With r2SCAN meta-GGA, we obtain for FeCo6Zn3 [P21/m] a net magnetic moment of 0.00 μB per formula unit.

Calculations on LiTlBaMgCrO4(PO4)2 [P-3] with r²SCAN+rVV10 yield a total spin moment of 0.00 μB per formula unit.